r2SCAN meta-GGA run on Ca2Au in Cmce, +0.5% uniaxial strain along [100] (remark: without LO-TO splitting) finished: highest phonon wavenumber at q = 0 (without LO–TO splitting) = 176 cm⁻¹
r2SCAN+rVV10 run on Ga2ZrI6 in R-3 (remark: without LO-TO splitting) finished: highest phonon wavenumber at q = 0 (without LO–TO splitting) = 173 cm⁻¹